According to r²SCAN, LaPt2GaAl [P4/nmm, tetragonal] has a volume of the conventional unit cell of 195.4 Å³, a number of formula units Z of 2 and a volume per atom of 19.54 Å³.
According to vdW-DF3-opt1, MoSi5C6 [P3m1, trigonal] has a conventional cell volume of 130.2 Å³ and a number of formula units Z of 1.
At the MACE-MPA-0 (machine-learned potential) level, MoSn2 [P6222] shows a volume of the conventional unit cell (Z = 3) of 176.8 Å³.
According to GGA-PBEsol, CaCd2Sb2 [P-3m1, trigonal] has a unit cell volume (5 atoms) of 139.6 Å³ and a volume per atom of 27.93 Å³.
According to r²SCAN, MnRhAl2 [I4/mmm] has a cell volume V of 109.0 Å³ and a number of atoms in the cell of 8.
At the GFN1-xTB (tight binding) level, ZrSe2 [P42/nmc, tetragonal] shows a unit cell volume (Z = 2) of 142.9 Å³ and a volume per atom of 23.82 Å³.
According to PBE+U, Sr3MoCrO7 [I4mm, tetragonal] has a unit cell volume of 329.3 Å³ and a number of formula units Z of 2.
At the GGA-PBEsol level, TiZr3Pd2 [P4mm, tetragonal] shows a cell volume V of 110.8 Å³ and a number of formula units Z of 1.
According to r²SCAN, Li4TeO5 [I4/m, tetragonal] has a unit cell volume of 183.2 Å³ and a number of formula units Z of 2.
At the PBE+D3(BJ) level, BAlAs2 [Pmn21, orthorhombic] shows a volume of the conventional unit cell (Z = 2) of 145.2 Å³ and a volume per atom of 18.15 Å³.
According to GGA-PBE, TaWCo6 [P-6m2] has a cell volume V (8 atoms) of 94.38 Å³ and a volume per atom of 11.80 Å³.
According to r²SCAN, Pb2ZrTiO6 [Fm-3m] has a unit cell volume of 530.0 Å³, a number of atoms in the cell of 40 and a volume per atom of 13.25 Å³.